Calculated properties

At the r2SCAN meta-GGA level, AcVO3 in Pm-3m shows a shear modulus of 104 GPa and a tensile modulus of 264 GPa.

According to r2SCAN meta-GGA, Ta3Rh2Ir in P4/mmm has a shear modulus of 96.2 GPa, a tensile modulus of 258 GPa, a Poisson's ratio ν of 0.34, a density of 16.6 g/cm^3, a bulk modulus of 269 GPa and a Ranganathan–Ostoja-Starzewski anisotropy index of 1.1.